Simulation summary

TiZr2N3 in P-3m1, trigonal / GGA-PBE / cell volume (6 atoms): 67.86 Å³
CaLa2Pd9 in R-3m, rhombohedral / r²SCAN / volume of the unit cell (hexagonal axes, Z = 3): 684.0 Å³
Zn2STe in P3m1, trigonal / r²SCAN / unit cell volume: 95.87 Å³ / number of formula units Z: 1
Ag in Fm-3m, cubic / r²SCAN+rVV10 / unit cell volume (4 atoms): 67.76 Å³ / volume per atom: 16.94 Å³
V2CO in P-6m2, hexagonal / PBEsol+U / conventional cell volume: 36.11 Å³ / number of atoms in the cell: 4
ZnAg3 in P6_3/mmc, hexagonal / PET-OMAD-S (machine-learned potential) / conventional cell volume (8 atoms): 127.1 Å³ / volume per atom: 15.88 Å³
SrTlSCl in R3m, rhombohedral / rVV10 / unit cell volume (hexagonal axes): 369.2 Å³ / number of atoms in the cell: 12 / volume per atom: 30.76 Å³
K2Ca8O9 in R-3m, rhombohedral / r²SCAN / unit-cell volume (hexagonal axes, 57 atoms): 930.8 Å³
Th3N4 in R-3m, rhombohedral / GGA-PBEsol / unit-cell volume (hexagonal axes): 346.1 Å³ / number of atoms in the cell: 21
Ba2WO5 in Pnma, orthorhombic / r²SCANh / volume of the conventional unit cell (32 atoms): 488.3 Å³
Nb2VMo in P4/mmm, tetragonal / HSE / unit-cell volume (4 atoms): 63.83 Å³
MgAuSn in Pnma / GGA-PBE / unit cell volume: 266.3 Å³ / number of atoms in the cell: 12 / volume per atom: 22.19 Å³
NiSeO3 in Pnma, orthorhombic / PBE+U / unit cell volume (20 atoms): 227.4 Å³ / volume per atom: 11.37 Å³
CaPdGa2Ge in I4mm / HSE / conventional cell volume: 191.9 Å³ / number of atoms in the cell: 10
Cr2AsO6 in P4_2/mnm, tetragonal / r²SCAN+U / unit-cell volume: 170.5 Å³ / number of formula units Z: 2
PbCd3Se3S in Cm, monoclinic / r²SCAN / unit cell volume: 482.0 Å³ / number of formula units Z: 2
Sc3In2GaN6 in R3, rhombohedral / GGA-PBEsol / cell volume V (hexagonal axes): 504.5 Å³ / number of formula units Z: 3
Bi6FeP2O14F2 in C2/c, monoclinic / r²SCAN+U / unit cell volume: 1497 Å³ / number of formula units Z: 4
NaAl3Si3O11 in P2_1/c, monoclinic / r²SCAN / unit cell volume: 910.1 Å³ / number of atoms in the cell: 72
Rh3CuAl4 in Pmmm, orthorhombic / r²SCAN / conventional cell volume (8 atoms): 105.5 Å³
YRu2CP in Cmcm / r²SCAN+rVV10 / volume of the conventional unit cell (Z = 4): 289.0 Å³
ulexite (NaCaB5O6(OH)6·5H2O) / vdW-DF-cx / volume of the conventional unit cell (Z = 2): 668.8 Å³
CsSCN in Pnma, orthorhombic / r²SCAN / cell volume V: 427.2 Å³ / number of atoms in the cell: 16
SrCaMn2O6 in P312, trigonal / r²SCAN+U / cell volume: 134.1 Å³ / number of formula units Z: 1 / volume per atom: 13.41 Å³
LaAgZn2 in F-43m, cubic / MACE-MPA-0 (machine-learned potential) / unit cell volume (16 atoms): 347.9 Å³
Bi2PtO6 in P-31c, trigonal / r²SCAN+rVV10 / cell volume V: 247.9 Å³ / number of atoms in the cell: 18
BaAu5Ga2 in Pnma / r²SCAN / unit cell volume: 663.4 Å³ / number of formula units Z: 4 / volume per atom: 20.73 Å³
ZnRh2SiS6 in Imm2, orthorhombic / r²SCAN+rVV10 / unit-cell volume (Z = 8): 1408 Å³ / volume per atom: 17.60 Å³
NaS in Pm-3m, cubic / r²SCAN / cell volume: 38.06 Å³ / number of atoms in the cell: 2
rutile-type SiO2 / GGA-PBE / conventional cell volume: 48.05 Å³ / number of formula units Z: 2
Pb4CdSe3Te2 in Cm / GGA-PBE / volume of the conventional unit cell (20 atoms): 613.5 Å³
BaPbTiSnO6 in Pmmm, orthorhombic / HSE / cell volume V (10 atoms): 130.3 Å³